Computed values

Within r2SCAN meta-GGA, ZnCo$_{3}$Ti$_{4}$ in No. 47 is found to have a Ti 3d contribution to N(E$_{F}$) in states per eV per Ti atom of 0.89, a Co 3d contribution to N(E$_{F}$) in states per eV per Co atom of 0.20 and a Zn 3d contribution to N(E$_{F}$) in states per eV per Zn atom of 0.020.
Tl$_{3}$Rh$_{2}$Ca$_{2}$ in No. 12 was studied in r2SCAN meta-GGA, where its Ca 3d contribution to N(E$_{F}$) in states per eV per Ca atom equals 0.18, its Rh 4d contribution to N(E$_{F}$) in states per eV per Rh atom equals 0.35, its Tl 6s contribution to N(E$_{F}$) in states per eV per Tl atom equals 0.049 and its Tl 6p contribution to N(E$_{F}$) in states per eV per Tl atom equals 0.35.
ZnRhLa in No. 62 was studied in r2SCAN meta-GGA, where its La 5d contribution to N(E$_{F}$) in states per eV per La atom equals 0.63, its La 4f contribution to N(E$_{F}$) in states per eV per La atom equals 0.085, its Rh 4d contribution to N(E$_{F}$) in states per eV per Rh atom equals 0.25 and its Zn 3d contribution to N(E$_{F}$) in states per eV per Zn atom equals 0.007.
TiAgB in P-3m1 was studied in r2SCAN meta-GGA, where its Ti 3d contribution to N(E$_{F}$) in states per eV per Ti atom equals 0.90, its Ag 4d contribution to N(E$_{F}$) in states per eV per Ag atom equals 0.062 and its B 2p contribution to N(E$_{F}$) in states per eV per B atom equals 0.052.